Simulation summary

Ni2RbP2 (No. 139); r2SCAN; ρ(300 K) 29 uOhm cm
RbYS2 (P63/mmc); r2SCAN+rVV10; D_calc 3.68 g/cm^3; E_coh 5.01 eV atom⁻¹